First-principles data

According to r²SCAN, CaTi8O6 in P2/m, no. 10 has a unit cell volume (15 atoms) of 192.6 Å³ and a volume per atom of 12.84 Å³.
According to r2SCAN+rVV10, SrBi2 in Cmcm, no. 63 has a unit cell volume (Z = 4) of 399.4 Å³.
At the r2SCAN+D3(BJ) level, Al4S4TeSe in Cm, no. 8 shows a cell volume V (20 atoms) of 449.6 Å³ and a volume per atom of 22.48 Å³.
According to r2SCAN+rVV10, LaScC2 in Pm has a unit cell volume of 70.16 Å³, a number of formula units Z of 1 and a volume per atom of 17.54 Å³.
At the PBEsol level, YHfP2 in R-3m shows a conventional cell volume (hexagonal axes, 12 atoms) of 232.8 Å³.
At the r²SCAN level, CaLaIrCu in Amm2 shows a conventional cell volume (8 atoms) of 188.1 Å³.
According to PBE0, Ti3SiC2 in P63/mmc has a unit cell volume of 141.4 Å³ and a number of atoms in the cell of 12.
At the r2SCAN+D4 level, Cd2ZnSeSTe in C2, no. 5 shows a unit cell volume (24 atoms) of 651.7 Å³ and a volume per atom of 27.15 Å³.
According to PET-OMat-S (machine-learned potential), MnFe2 in Fmmm, no. 69 has a unit-cell volume of 134.8 Å³ and a number of formula units Z of 4.
At the rigid-ion Morse (force field) level, ZrSn3O8 in R-3, no. 148 shows a volume of the unit cell (hexagonal axes) of 404.4 Å³ and a number of atoms in the cell of 36.
At the MS2 level, SrSb2O6 in C2/m, no. 12 shows a unit cell volume (18 atoms) of 272.4 Å³.
At the vdW-DF2 level, cubic Lu2Ge2O7 shows a cell volume V of 1034 Å³ and a number of atoms in the cell of 88.